DFT results

* monoclinic La6Ge2PTe3 [C2/m, monoclinic]: r2SCAN+rVV10 La–Ge nearest-neighbor distance 3.03 angstrom, La–P nearest-neighbor distance 3.04 angstrom, La–Te nearest-neighbor distance 3.28 angstrom
* Sr3Au2Si4 [C2/m]: r2SCAN meta-GGA shortest Si–Si distance 2.34 angstrom, Au–Si nearest-neighbor distance 2.45 angstrom, Sr–Si nearest-neighbor distance 3.34 angstrom
* SrZrO3 [R-3c]: r2SCAN meta-GGA Zr–O nearest-neighbor distance 2.10 angstrom, Sr–O nearest-neighbor distance 2.52 angstrom
* MgRh2Al10 [Cmcm]: r2SCAN meta-GGA Rh–Al nearest-neighbor distance 2.54 angstrom, shortest Al–Al distance 2.66 angstrom, Mg–Al nearest-neighbor distance 3.09 angstrom
* TlCuF3 [I4/mcm]: r2SCAN meta-GGA Cu–F nearest-neighbor distance 1.88 angstrom, Tl–F nearest-neighbor distance 2.91 angstrom
* hexagonal La5ZnSn3 [P63/mcm, hexagonal]: r2SCAN meta-GGA La–Zn nearest-neighbor distance 3.19 angstrom, La–Sn nearest-neighbor distance 3.28 angstrom, shortest La–La distance 3.45 angstrom
* tetragonal HfIrPdZn [I-4m2, tetragonal]: r2SCAN meta-GGA Hf–Ir nearest-neighbor distance 2.75 angstrom, Hf–Pd nearest-neighbor distance 2.75 angstrom, Ir–Zn nearest-neighbor distance 2.75 angstrom
* AgSbTe [C2/m]: r2SCAN+rVV10 Ag–Sb nearest-neighbor distance 2.75 angstrom, Ag–Te nearest-neighbor distance 2.76 angstrom
* monoclinic LiPrO2 [P21/c, monoclinic]: r2SCAN meta-GGA Li–O nearest-neighbor distance 1.90 angstrom, Pr–O nearest-neighbor distance 2.40 angstrom
* tetragonal HfZrPdZn [P4mm, tetragonal]: r2SCAN meta-GGA Hf–Pd nearest-neighbor distance 2.78 angstrom, Hf–Zn nearest-neighbor distance 2.85 angstrom, Zr–Zn nearest-neighbor distance 2.89 angstrom
* β-diplatinum silicide: r2SCAN meta-GGA Pt–Si nearest-neighbor distance 2.36 angstrom
* rhombohedral Hf3Co8Cu [R3m, rhombohedral]: r2SCAN meta-GGA shortest Co–Co distance 2.39 angstrom, Hf–Co nearest-neighbor distance 2.69 angstrom, Co–Cu nearest-neighbor distance 2.71 angstrom
* cubic NiRhZnAl [F-43m, cubic]: r2SCAN meta-GGA Ni–Al nearest-neighbor distance 2.53 angstrom, Ni–Zn nearest-neighbor distance 2.53 angstrom, Rh–Zn nearest-neighbor distance 2.53 angstrom
* monoclinic Hf2Pt4Zn3 [C2/m, monoclinic]: r2SCAN meta-GGA shortest Zn–Zn distance 2.48 angstrom, Pt–Zn nearest-neighbor distance 2.68 angstrom, Hf–Pt nearest-neighbor distance 2.75 angstrom
* cubic TiPdCuZn [F-43m, cubic]: r2SCAN meta-GGA Pd–Zn nearest-neighbor distance 2.63 angstrom, Ti–Cu nearest-neighbor distance 2.63 angstrom, Ti–Pd nearest-neighbor distance 2.63 angstrom
* orthorhombic Ba3In2Si3 [Cmcm, orthorhombic]: r2SCAN meta-GGA In–Si nearest-neighbor distance 2.75 angstrom, Ba–Si nearest-neighbor distance 3.21 angstrom
* LaCrSnO6 [P-31c]: r2SCAN+U Cr–O nearest-neighbor distance 1.87 angstrom, Sn–O nearest-neighbor distance 2.05 angstrom, La–O nearest-neighbor distance 2.46 angstrom
* tetragonal Ta2FeRu5B2 [P4/mbm, tetragonal]: r2SCAN meta-GGA Ru–B nearest-neighbor distance 2.16 angstrom, Fe–Ru nearest-neighbor distance 2.56 angstrom, Ta–B nearest-neighbor distance 2.58 angstrom
* triclinic C14H18Ag2I4N2 [P-1, triclinic]: r2SCAN+rVV10 C–H nearest-neighbor distance 1.08 angstrom, C–N nearest-neighbor distance 1.35 angstrom, Ag–I nearest-neighbor distance 2.85 angstrom
* orthorhombic La3Ni9Si2 [Immm, orthorhombic]: r2SCAN meta-GGA Ni–Si nearest-neighbor distance 2.31 angstrom, shortest Ni–Ni distance 2.37 angstrom, La–Ni nearest-neighbor distance 2.90 angstrom
* orthorhombic Y2Ni3Cu4 [Fmmm, orthorhombic]: r2SCAN meta-GGA shortest Ni–Ni distance 2.42 angstrom, shortest Cu–Cu distance 2.47 angstrom, Y–Cu nearest-neighbor distance 2.87 angstrom
* Y2Sn [P-62m]: r2SCAN meta-GGA Y–Sn nearest-neighbor distance 3.07 angstrom
* TlBa2YS5 [Cmc21]: r2SCAN+rVV10 Tl–S nearest-neighbor distance 2.45 angstrom, Y–S nearest-neighbor distance 2.65 angstrom, Ba–S nearest-neighbor distance 3.13 angstrom
* tetragonal GdMnON [P4/nmm, tetragonal]: r2SCAN meta-GGA Mn–N nearest-neighbor distance 1.98 angstrom, Gd–O nearest-neighbor distance 2.26 angstrom